Calculated properties

According to r²SCAN+U, RbPu(SO4)2 [P2/c] has a S quadrupolar coupling constant C_Q (absolute value) of 5.00 MHz and a highest S NQR frequency of 2.80 MHz.
At the DFT-HSE06 level, RuCo2NiPtAl5 [Amm2] shows a D(E) averaged from about 0.2 eV below to about 0.2 eV above E_F of 0.294 states/eV per atom.
At the DFT-r2SCAN level, Ag5BiSe4 [C2/m] shows a Bi-site V_zz of 6.35 ×10²¹ V/m², a η of the EFG at Bi of 0.92, a Bi quadrupolar coupling constant C_Q (absolute value) of 64.8 MHz and a highest Bi NQR frequency of 10.0 MHz.
According to DFT-r2SCAN, the (110) surface of Y5Ru2 [C2/c] (outermost layer Y, subsurface Ru) has a directionally averaged tensile surface stress of 0.0 N/m.
At the SevenNet-l3i5 (machine-learned potential) level, Cu4Ca2SiGeS8 [Amm2] shows a mean atomic volume of 20.3 Å3/atom.
According to optB88-vdW, Rb2K2Na4SeS3 [I4mm] (remark: doubtful: it includes the strain energy of another functional's geometry) has a ΔE_mix vs. P4mm RbKNa2Se2 and P4mm RbKNa2S2 of 5.511 meV atom⁻¹.
According to DFT-r2SCAN, CaAl2As2 [R-3m] (at 300 kelvin) has an upper cut-off frequency enclosing 50% of the integrated spectral thermal conductivity κ(ω) of 88 1/cm and an upper cut-off frequency enclosing 90% of the integrated spectral thermal conductivity κ(ω) of 143 1/cm.
At the DFT-r2SCAN level, Ru shows a ⟨ε_2^inter⟩ (800–2500 nm) of 32.
According to DFT-r2SCAN, MgSnO3 [Pnma] has a Mg-site V_zz of -1.91 ×10²¹ V/m², a η of the EFG at Mg of 0.05, a Mg quadrupolar coupling constant C_Q (absolute value) of 9.20 MHz, a highest Mg NQR frequency of 2.76 MHz, a Sn-site V_zz of 6.75 ×10²¹ V/m² and a η of the EFG at Sn of 0.23.
At the DFT-r2SCAN level, KMoO2(AsO4) [Pnma] (at 300 kelvin) shows an intragranular κ_lat along the a axis (grain size 100 nm) of 1.3 W m-1 K-1, a b-axis lattice thermal conductivity of a single 100 nm grain of 2.4 W m-1 K-1 and a grain-interior phonon thermal conductivity parallel to c at 100 nm grain size of 0.89 W m-1 K-1.
At the r²SCAN+rVV10 level, amorphous Ta0.84Hf0.16O2.42 (remark: a learned potential made the glass) shows a high-frequency relative permittivity (ε_∞) of 4.41 and an ε_s of 20.6.
According to DFT-r2SCAN, Pd3Sn/CdTe(001) has an energy per unit interface area of 0.49 J m⁻².